When a S interstitial defect (S_{i}) in beta′-gadolinium molybdate is calculated with r2SCAN, the single-atom sulfur binding energy in the host is -1.69 eV, the excess volume of the cell with one added S atom over the pristine cell is 1.9 Å³ and the Δμ_tot of the cell upon incorporation of a single S atom is 0.00 μ_B.